Simulation summary

* W4IrAl2 (space group I4/mmm), gap: HSE06, wavelength: 365, period: 100, width: 30, height: 150: r2SCAN, with independent particles index of refraction of the film at 365 nm 3.02, extinction coefficient k of the film at 365 nm 3.13